SnCdPAs (space group I2₁2₁2₁, orthorhombic), under biaxial strain of -2% in the (100) plane
functional: r2SCAN
frequency of the lowest Γ-point optical mode (negative values denote imaginary frequencies): 48.22 cm⁻¹

ZnO (space group R3m, rhombohedral)
functional: PET-OMAD-S (machine-learned potential)
frequency of the lowest Γ-point optical mode (negative values denote imaginary frequencies): 74.46 cm⁻¹
lattice thermal conductivity at 300 K, averaged over x, y and z: 38.81 W m⁻¹ K⁻¹
κ_lat ⊥ c at 300 K: 37.49 W m⁻¹ K⁻¹
κph ∥ c at 300 K: 41.44 W m⁻¹ K⁻¹
mean phonon thermal conductivity κph at 300 K, excluding phonon-isotope scattering: 42.39 W m⁻¹ K⁻¹
measured: ZnO (P63mc): thermal conductivity = 54 W/(m K) (single crystal, along c, 300 K); ZnO (wurtzite, P63mc): thermal conductivity = 60 W/(m K) (300 K), thermal conductivity = 60 W/(m K) (in the basal plane)

AlAgSiS₄ (space group I4̄, tetragonal)
functional: PBEsol
frequency of the lowest Γ-point optical mode (negative values denote imaginary frequencies): 67.53 cm⁻¹
mean electronic dielectric constant ε∞: 6.098
lattice thermal conductivity at 300 K, averaged over x, y and z: 3.175 W m⁻¹ K⁻¹
κ_lat ⊥ c at 300 K: 3.202 W m⁻¹ K⁻¹
κph ∥ c at 300 K: 3.120 W m⁻¹ K⁻¹
mean phonon thermal conductivity κph at 300 K, excluding phonon-isotope scattering: 3.190 W m⁻¹ K⁻¹

AuPtLaMg (space group R3m, rhombohedral)
functional: PBEsol
frequency of the lowest Γ-point optical mode (negative values denote imaginary frequencies): 81.09 cm⁻¹
ab-plane electron-phonon resistivity at 300 K: 12.65 uOhm cm
ρph(300 K) along c: 27.74 uOhm cm
λep: 0.274
electron mean free path λ (300 K): 11.32 nm

ZnCu₂Br₄ (space group P4̄2m, tetragonal)
functional: HSE06
frequency of the lowest Γ-point optical mode (negative values denote imaginary frequencies): 46.84 cm⁻¹

NbHf₃C₄ (space group Cmmm, orthorhombic)
functional: MACE-MPA-0 (machine-learned potential)
frequency of the lowest Γ-point optical mode (negative values denote imaginary frequencies): 124.0 cm⁻¹

ordered In₀.₄Al₀.₆As (space group I4̄m2, tetragonal), at 1 GPa
functional: CAM-B3LYP
frequency of the lowest Γ-point optical mode (negative values denote imaginary frequencies): 56.66 cm⁻¹

CsSiS₃ (space group P1̄, triclinic), uniaxial strain ∥ [100]: -1.5%
functional: PBEsol
frequency of the lowest Γ-point optical mode (negative values denote imaginary frequencies): 51.60 cm⁻¹
mean electronic dielectric constant ε∞: 4.779
polarization-averaged long-wavelength refractive index: 2.186

CoZr₂ (space group I4/mmm, tetragonal)
functional: N12
frequency of the lowest Γ-point optical mode (negative values denote imaginary frequencies): 134.8 cm⁻¹

Sr2AgSb (space group R-3m)
functional: PBEsol
frequency of the lowest Γ-point optical mode (negative values denote imaginary frequencies): 60.41 cm⁻¹

Au₃Pt (space group P4/mmm, tetragonal)
functional: HSE06
frequency of the lowest Γ-point optical mode (negative values denote imaginary frequencies): 62.79 cm⁻¹

alpha-PbO₂, [001], [100] shear strain component = +2.4%
functional: r2SCAN
frequency of the lowest Γ-point optical mode (negative values denote imaginary frequencies): 82.27 cm⁻¹

HfSSe (space group P3m1, trigonal), (0001) biaxial strain, ε∥ = -2.4%, ε⊥ = 0
functional: rVV10
frequency of the lowest Γ-point optical mode (negative values denote imaginary frequencies): 20.81 cm⁻¹

BaS2 (space group Immm)
functional: MACE-MPA-0 (machine-learned potential)
frequency of the lowest Γ-point optical mode (negative values denote imaginary frequencies): 87.60 cm⁻¹

Ta₂Si (space group I4/mcm, tetragonal), uniaxial strain ∥ [100]: +2.4%
functional: PBEsol
frequency of the lowest Γ-point optical mode (negative values denote imaginary frequencies): 107.6 cm⁻¹

CuGdO₂ (space group R3̄m, rhombohedral)
functional: r2SCAN
frequency of the lowest Γ-point optical mode (negative values denote imaginary frequencies): 113.0 cm⁻¹

Rb₂TeBr₄ (space group I4/mmm, tetragonal), using the Rb₂SeBr₄ cell parameters
functional: PET-OMat-S (machine-learned potential)
frequency of the lowest Γ-point optical mode (negative values denote imaginary frequencies): 23.41 cm⁻¹

AuSiAs (space group R3m)
functional: optB88-vdW
frequency of the lowest Γ-point optical mode (negative values denote imaginary frequencies): 80.00 cm⁻¹

Ti6GaAs2 (space group P-62m)
functional: PET-OMat-S (machine-learned potential)
frequency of the lowest Γ-point optical mode (negative values denote imaginary frequencies): 99.51 cm⁻¹

AlLiCs₂Cl₆ (space group Fm3̄m, cubic)
functional: PBEsol
frequency of the lowest Γ-point optical mode (negative values denote imaginary frequencies): 58.88 cm⁻¹
mean electronic dielectric constant ε∞: 3.134
polarization-averaged long-wavelength refractive index: 1.770
optical anisotropy Δn (ne − no): 0.000

Ti₃Cu₈ (space group C2/m, monoclinic)
functional: SevenNet-0 (machine-learned potential)
frequency of the lowest Γ-point optical mode (negative values denote imaginary frequencies): 46.25 cm⁻¹

MgLaNi2Sb2 (space group P-3m1), on the lattice of MgLaNi2As2
functional: r2SCAN
frequency of the lowest Γ-point optical mode (negative values denote imaginary frequencies): 91.58 cm⁻¹

NaGaSe2O8 (space group C2/m)
functional: HSE06
frequency of the lowest Γ-point optical mode (negative values denote imaginary frequencies): 74.84 cm⁻¹

AuH₄WNTe₄ (space group I4̄, tetragonal)
functional: MACE-MPA-0+D3(BJ) (machine-learned potential)
frequency of the lowest Γ-point optical mode (negative values denote imaginary frequencies): -169.4 cm⁻¹